First-principles data

Task: estimate the r2SCAN+rVV10 result for amorphous Si84Ba6Al5B5 oxynitride with 41% N (remark: a learned potential made the glass).
Answer: vibrational entropy at 300 K 1.56 k_B per atom and zero-point vibrational energy (ZPVE) 105 meV/atom

Q: What does r2SCAN+rVV10 give for amorphous Al<sub>14.6</sub>Si<sub>14.6</sub>K<sub>10.4</sub>Sr<sub>2.1</sub>O<sub>58.3</sub> (remark: a learned potential made the glass; the cells have voids)?
A: The vibrational entropy at 300 K is 2.19 k_B per atom and the zero-point vibrational energy (ZPVE) is 86.4 meV/atom.

Task: estimate the r2SCAN result for CoBC glass (atomic ratio Co:B:C = 68:22:10) (remark: a learned potential made the glass).
Answer: vibrational entropy at 300 K 2.69 k_B per atom and zero-point vibrational energy (ZPVE) 56.6 meV/atom

Task: estimate the r2SCAN+rVV10 result for amorphous Al<sub>22.2</sub>Hf<sub>14.8</sub>O<sub>63</sub> (remark: a learned potential made the glass).
Answer: vibrational entropy at 300 K 1.94 k_B per atom and zero-point vibrational energy (ZPVE) 80.9 meV/atom

Q: What does r2SCAN give for FeScB glass (atomic ratio Fe:Sc:B = 56:13:31) (remark: a learned potential made the glass)?
A: The vibrational entropy at 300 K is 2.71 k_B per atom and the zero-point vibrational energy (ZPVE) is 56.1 meV/atom.

Task: estimate the r2SCAN+rVV10 result for amorphous Hf<sub>22.9</sub>Lu<sub>6.2</sub>Ta<sub>3.1</sub>La<sub>2.1</sub>O<sub>65.8</sub> (remark: a learned potential made the glass).
Answer: vibrational entropy at 300 K 2.55 k_B per atom and zero-point vibrational energy (ZPVE) 65.4 meV/atom

Q: What does r2SCAN+rVV10 give for amorphous Hf–Sc–Si–O–N (30.5 at.% Hf, 4.5 at.% Sc, 2.2 at.% Si, 43.9 at.% O and 18.8 at.% N) (remark: a learned potential made the glass)?
A: The vibrational entropy at 300 K is 2.42 k_B per atom and the zero-point vibrational energy (ZPVE) is 69.6 meV/atom.

Q: What does r2SCAN+rVV10 give for amorphous SnTe<sub>9</sub> (remark: a learned potential made the glass)?
A: The vibrational entropy at 300 K is 6.29 k_B per atom and the zero-point vibrational energy (ZPVE) is 15.6 meV/atom.

Task: estimate the r2SCAN+rVV10 result for amorphous AgTe (atomic ratio Ag:Te = 11:89) (remark: a learned potential made the glass).
Answer: vibrational entropy at 300 K 6.25 k_B per atom and zero-point vibrational energy (ZPVE) 15.6 meV/atom

Task: estimate the r2SCAN+rVV10 result for amorphous Ta52Ga35Nb13 oxide (remark: a learned potential made the glass).
Answer: vibrational entropy at 300 K 2.43 k_B per atom and zero-point vibrational energy (ZPVE) 71.8 meV/atom

Q: What does r2SCAN+rVV10 give for amorphous La<sub>14.7</sub>Ti<sub>11.4</sub>Hf<sub>9.7</sub>O<sub>64.2</sub> (remark: a learned potential made the glass)?
A: The vibrational entropy at 300 K is 2.61 k_B per atom and the zero-point vibrational energy (ZPVE) is 63.5 meV/atom.

Task: estimate the r2SCAN+rVV10 result for amorphous Ge35Sn15Te35Se15 (remark: a learned potential made the glass).
Answer: vibrational entropy at 300 K 5.48 k_B per atom and zero-point vibrational energy (ZPVE) 20.9 meV/atom

Task: estimate the r2SCAN+rVV10 result for amorphous Zr81Ba19 oxide (remark: a learned potential made the glass).
Answer: vibrational entropy at 300 K 2.51 k_B per atom and zero-point vibrational energy (ZPVE) 63.8 meV/atom

Task: estimate the r2SCAN+rVV10 result for amorphous GeSbTeSe (atomic ratio Ge:Sb:Te:Se = 28:5:24:43) (remark: a learned potential made the glass).
Answer: vibrational entropy at 300 K 5.17 k_B per atom and zero-point vibrational energy (ZPVE) 24.9 meV/atom

Task: estimate the r2SCAN+rVV10 result for amorphous B<sub>12.8</sub>Ge<sub>12.1</sub>Si<sub>10.6</sub>O<sub>64.5</sub> (remark: a learned potential made the glass).
Answer: vibrational entropy at 300 K 1.91 k_B per atom and zero-point vibrational energy (ZPVE) 104 meV/atom

Task: estimate the r2SCAN result for FeCoP glass (atomic ratio Fe:Co:P = 41:38:21) (remark: a learned potential made the glass).
Answer: vibrational entropy at 300 K 3.38 k_B per atom and zero-point vibrational energy (ZPVE) 40.5 meV/atom

Q: What does r2SCAN give for FeCoB glass (atomic ratio Fe:Co:B = 45:25:30) (remark: a learned potential made the glass)?
A: The vibrational entropy at 300 K is 2.72 k_B per atom and the zero-point vibrational energy (ZPVE) is 54.8 meV/atom.

Task: estimate the r2SCAN+rVV10 result for amorphous Zn<sub>17.4</sub>Al<sub>13.5</sub>Ga<sub>12.6</sub>O<sub>56.5</sub> (remark: a learned potential made the glass).
Answer: vibrational entropy at 300 K 2.29 k_B per atom and zero-point vibrational energy (ZPVE) 73.3 meV/atom

Task: estimate the r2SCAN result for CoYAlB glass (atomic ratio Co:Y:Al:B = 68:19:7:6) (remark: a learned potential made the glass).
Answer: vibrational entropy at 300 K 3.75 k_B per atom and zero-point vibrational energy (ZPVE) 36.6 meV/atom

Task: estimate the r2SCAN result for WNbB glass (atomic ratio W:Nb:B = 50:12:38) (remark: a learned potential made the glass).
Answer: vibrational entropy at 300 K 3.05 k_B per atom and zero-point vibrational energy (ZPVE) 55.9 meV/atom

Q: What does r2SCAN+rVV10 give for amorphous AsSbSeS (atomic ratio As:Sb:Se:S = 13:20:56:11) (remark: a learned potential made the glass)?
A: The vibrational entropy at 300 K is 5.10 k_B per atom and the zero-point vibrational energy (ZPVE) is 25.3 meV/atom.

Q: What does r2SCAN+rVV10 give for amorphous Ti<sub>22</sub>Nb<sub>5.6</sub>Ga<sub>3</sub>Zr<sub>2.3</sub>O<sub>67.1</sub> (remark: a learned potential made the glass)?
A: The vibrational entropy at 300 K is 2.12 k_B per atom and the zero-point vibrational energy (ZPVE) is 73.7 meV/atom.

Task: estimate the r2SCAN+rVV10 result for amorphous Hf<sub>20</sub>Al<sub>10.9</sub>Si<sub>2.1</sub>Ti<sub>2.1</sub>O<sub>64.9</sub> (remark: a learned potential made the glass).
Answer: vibrational entropy at 300 K 2.12 k_B per atom and zero-point vibrational energy (ZPVE) 76.9 meV/atom

Q: What does r2SCAN+rVV10 give for amorphous Si<sub>10.7</sub>Sn<sub>10.7</sub>In<sub>9.6</sub>Zn<sub>5.9</sub>O<sub>63.1</sub> (remark: a learned potential made the glass)?
A: The vibrational entropy at 300 K is 2.30 k_B per atom and the zero-point vibrational energy (ZPVE) is 76.5 meV/atom.

Q: What does r2SCAN+rVV10 give for amorphous Zr<sub>16.7</sub>Zn<sub>10.9</sub>Hf<sub>5.1</sub>Ta<sub>3.6</sub>O<sub>63.6</sub> (remark: a learned potential made the glass)?
A: The vibrational entropy at 300 K is 2.47 k_B per atom and the zero-point vibrational energy (ZPVE) is 65.7 meV/atom.

Task: estimate the r2SCAN+rVV10 result for amorphous Ge21P6Se65S8 (remark: a learned potential made the glass).
Answer: vibrational entropy at 300 K 4.67 k_B per atom and zero-point vibrational energy (ZPVE) 31.0 meV/atom

Q: What does r2SCAN+rVV10 give for amorphous Al<sub>14.3</sub>La<sub>11.7</sub>Hf<sub>9</sub>Zr<sub>2.6</sub>O<sub>62.3</sub> (remark: a learned potential made the glass)?
A: The vibrational entropy at 300 K is 2.35 k_B per atom and the zero-point vibrational energy (ZPVE) is 70.6 meV/atom.

Q: What does r2SCAN+rVV10 give for amorphous SiN<sub>0.075</sub> (2.479 g/cm3) (remark: a learned potential made the glass)?
A: The vibrational entropy at 300 K is 2.35 k_B per atom and the zero-point vibrational energy (ZPVE) is 64.2 meV/atom.

Task: estimate the r2SCAN result for FeWB glass (atomic ratio Fe:W:B = 58:7:35) (remark: a learned potential made the glass).
Answer: vibrational entropy at 300 K 2.71 k_B per atom and zero-point vibrational energy (ZPVE) 57.1 meV/atom

Task: estimate the r2SCAN+rVV10 result for amorphous Al<sub>33.3</sub>Mg<sub>5.8</sub>Sr<sub>2.5</sub>O<sub>58.3</sub> (remark: a learned potential made the glass).
Answer: vibrational entropy at 300 K 1.72 k_B per atom and zero-point vibrational energy (ZPVE) 87.0 meV/atom

Q: What does r2SCAN+rVV10 give for amorphous BCN (atomic ratio B:C:N = 18:65:17, 2.546 g/cm3) (remark: a learned potential made the glass)?
A: The vibrational entropy at 300 K is 0.694 k_B per atom and the zero-point vibrational energy (ZPVE) is 157 meV/atom.

Task: estimate the r2SCAN+rVV10 result for amorphous Nb<sub>10.9</sub>Ta<sub>2.2</sub>Te<sub>18.1</sub>O<sub>68.8</sub> (remark: a learned potential made the glass).
Answer: vibrational entropy at 300 K 2.63 k_B per atom and zero-point vibrational energy (ZPVE) 66.2 meV/atom